formula	theory	remark	static dielectric constant
BCN:H glass (55 at.% B, 6 at.% C, 16 at.% N and 23 at.% H, 2.103 g/cm3)	DFT-r2SCAN	a learned potential made the glass	8.141
GeAsSe glass (atomic ratio Ge:As:Se = 5:27:68)	DFT-r2SCAN	a learned potential made the glass	9.178
Hf13.9Zr12.6Ta5.8O67.6 glass	DFT-r2SCAN	a learned potential made the glass	20.015
GeSeS glass (atomic ratio Ge:Se:S = 22:63:15)	DFT-r2SCAN	a learned potential made the glass	7.064
Hf18Al11.6Zr5.6O64.7 glass	DFT-r2SCAN	a learned potential made the glass	16.839
SiCN:H glass (45 at.% Si, 18 at.% C, 21 at.% N and 16 at.% H, 2.093 g/cm3)	DFT-r2SCAN	a learned potential made the glass	7.78
Ta23.8W4.2O72 glass	DFT-r2SCAN	a learned potential made the glass	17.971
SiN1.222 glass (2.986 g/cm3)	DFT-r2SCAN	a learned potential made the glass	8.481
Al27.7Ti10.2O62 glass	DFT-r2SCAN	a learned potential made the glass	12.309
Sn19.8Ga12.6In3.6O64 glass	DFT-r2SCAN	a learned potential made the glass	13.363
Al4.7Ta3Te25.9O66.4 glass	DFT-r2SCAN	a learned potential made the glass	18.117
Hf24.3Sr8.7Zr3.3O63.8 glass	DFT-r2SCAN	a learned potential made the glass	16.459
amorphous As26S74	DFT-r2SCAN	a learned potential made the glass	7.164
Ti28.8Ba6.8O64.4 glass	DFT-r2SCAN	a learned potential made the glass	23.7
Si22.6Zn8.8Y4.2Na2.7O61.7 glass	DFT-r2SCAN	a learned potential made the glass	7.035
amorphous Al48Si24B19Zr9 oxide	DFT-r2SCAN	a learned potential made the glass	7.014